Calculated properties

Calculations on Zr4CO in P2/m with r²SCAN yield a unscreened plasma energy of free electrons of 3.00 eV, a least unscreened plasma energy over polarisations of 2.50 eV, a lowest plasmon of 16.56 eV, a sunlight absorbed by an opaque piece of 50 %, a daylight through a 10 nm film of 31 % and a width of hyperbolic range of 0.00 eV.
With r²SCAN, we obtain for a self-trapped hole in Ag3BiO3 in I41 a trapping energy of 0.11 eV, a level above valence band of 0.27 eV and a distortion energy of 0.16 eV.
Calculations on MgCd2ZnS4 in R3m with SevenNet-0 (machine-learned potential) yield a volume of 23.9 Å³/atom.
Calculations on CoPdPt₆Si₄ in Pm with optB88-vdW yield a calculated band gap of 0.00 eV.
Calculations on NbIrAl₂ in P4/mmm with LDA yield a formation energy of -0.62 eV/atom.
With r²SCAN+U shifted to the HSE06 gap, we obtain for CeCoCr₂O₈ in Cm a refractive index at 589 nm (at 42° from a) of 2.63, a refractive index at 589 nm (at 40° from c) of 2.59 and a refractive index at 589 nm (along b) of 3.22.
With r²SCAN, we obtain for Ti₂CrCo in P4/mmm a unscreened plasma energy of free electrons of 4.82 eV, a least unscreened plasma energy over polarisations of 4.67 eV, a lowest plasmon of 10.17 eV, a sunlight absorbed by an opaque piece of 43 %, a daylight through a 10 nm film of 19 % and a width of hyperbolic range of 0.00 eV.
Calculations on a vacancy on the O sublattice (V_O) in CaAl₂O(BO₃)₂ in R-3c (site 6a at 0 0 0.25, in the growth that favours it most) with r²SCAN with HSE06 band edges (remark: further charges may be stable) yield a formation energy with Fermi level at valence band top (charge +1) of -0.98 eV and a formation energy with Fermi level at valence band top (charge 0) of 1.51 eV.
With r²SCAN, we obtain for Hf₄GaGe in I422 a field gradient Vzz (Hf) of -8.76 ×10²¹ V/m², a field gradient's asymmetry (Hf) of 0.20, a quadrupole coupling size (Hf) of 714 MHz, a highest NQR line (Hf) of 152 MHz, a field gradient Vzz (Ga) of 9.95 ×10²¹ V/m² and a field gradient's asymmetry (Ga) of 0.00.
Calculations on CuAlC₄N₄ in P-43m with HSE06+BSE yield a binding energy of the lowest direct exciton of 1.749 eV, an energy of the lowest bright exciton of 2.873 eV and a refractive index at 589 nm with excitons of 1.924.
Calculations on monoclinic CuF₂ in P2₁/c with r²SCAN yield a mean Bader charge (Cu) of 1.42 e and a mean Bader charge (F) of -0.71 e.
Calculations on the (0001) surface plane of Ca₃MoO₆ in R3 with r²SCAN yield a surface energy of 0.95 J/m2.
With PET-OMAD-S (machine-learned potential), we obtain for rhombohedral BaBiO₃ (+2.25% shear strain between [1-100] and [0001]) (remark: doubtful: the cells may differ in a second way, such as a distortion that only some of them made, so their differences needn't come from the stated change) a lowest optical phonon at the zone centre (negative if imaginary) of 69.92 cm⁻¹.
With r²SCAN, we obtain for Ba₇Ti₂Nb₄O₂₁ in R-3m (at 600 K) a lattice thermal conductivity of 2.0 W/(m K), an isotopically pure lattice thermal conductivity of 2.0 W/(m K), a lattice thermal conductivity in 100 nm grains of 1.8 W/(m K), a lattice thermal diffusivity of 0.71 mm²/s, an isochoric heat capacity of 2.77 MJ/(m³ K) and a heat capacity weighted anharmonic linewidth percent of frequency of 5.4.
Calculations on CaMgTaN₃ in P2₁/m with r²SCAN yield a hole mass (at 5° from c) of 0.62 m_e, a hole mass (along b) of 0.88 m_e and a hole mass (at 5° from the normal to the bc plane) of 2.4 m_e.
Calculations on ScMnPt6 in P4/mmm with PBEsol yield a resistivity at 300 K (a) of 14 μΩ cm and a resistivity at 300 K (c) of 18 μΩ cm.